DFT results

Within r2SCAN, Y3CuSnS7 (P63, No. 173) is found to have a rms displacement at 298 K (Y, c) of 0.106 Å, a rms displacement at 298 K (Y, perpendicular to c) of 0.097 Å, a rms displacement at 298 K (Cu, c) of 0.171 Å, a rms displacement at 298 K (Cu, perpendicular to c) of 0.096 Å, a rms displacement at 298 K (Sn, c) of 0.079 Å and a rms displacement at 298 K (Sn, perpendicular to c) of 0.099 Å.

LaAu2O4 (C2/c) was studied in r2SCAN, where its rms displacement at 298 K (O, a) equals 0.091 Å, its rms displacement at 298 K (O, b) equals 0.082 Å and its rms displacement at 298 K (O, c) equals 0.089 Å.

SrGa2S4 (Cccm, No. 66) was studied in r2SCAN, where its rms displacement at 298 K (Sr, a) equals 0.128 Å, its rms displacement at 298 K (Sr, b) equals 0.107 Å, its rms displacement at 298 K (Sr, c) equals 0.104 Å, its rms displacement at 298 K (Ga, a) equals 0.080 Å, its rms displacement at 298 K (Ga, b) equals 0.108 Å and its rms displacement at 298 K (Ga, c) equals 0.109 Å.

CsCrCl3 (C2/c, No. 15) was studied in r²SCAN+U+rVV10, where its rms displacement at 298 K (Cs, a) equals 0.150 Å, its rms displacement at 298 K (Cs, b) equals 0.147 Å, its rms displacement at 298 K (Cs, c) equals 0.194 Å, its rms displacement at 298 K (Cr, a) equals 0.135 Å, its rms displacement at 298 K (Cr, b) equals 0.132 Å and its rms displacement at 298 K (Cr, c) equals 0.128 Å.